- Sc3Cu8Zn intermetallic (R3m, rhombohedral): r2SCAN energy above the convex hull 31 meV atom⁻¹, energy of cohesion 3.94 eV/atom, density of states at the Fermi level 0.61 per eV per atom, bare electronic specific heat coefficient γ 17.4 mJ/(mol K²), ρ_calc 6.91 g cm⁻³
- Ti3Fe4Ge2Si2 (Immm, orthorhombic): r2SCAN energy above the convex hull 67 meV atom⁻¹, energy of cohesion 4.98 eV/atom, density of states at the Fermi level 0.35 per eV per atom, bare electronic specific heat coefficient γ 9.0 mJ/(mol K²), ρ_calc 6.24 g cm⁻³